Calculated properties

PBEsol gives Mn2FeSi (P4/mmm) a second-order elastic constant C12 of 150.2 GPa, a second-order elastic constant C13 of 202.0 GPa, a second-order elastic constant C33 of 346.2 GPa, a second-order elastic constant C44 of 189.9 GPa, a largest on-site spin moment of 2.025 Bohr magnetons and an isotropic Poisson ratio (VRH) of 0.290.

PBEsol gives Hf2CrPt (P4/mmm) a second-order elastic constant C12 of 132.1 GPa, a second-order elastic constant C13 of 129.5 GPa, a second-order elastic constant C33 of 286.1 GPa, a second-order elastic constant C44 of 61.99 GPa, a largest on-site spin moment of 0.562 Bohr magnetons and an isotropic Poisson ratio (VRH) of 0.332.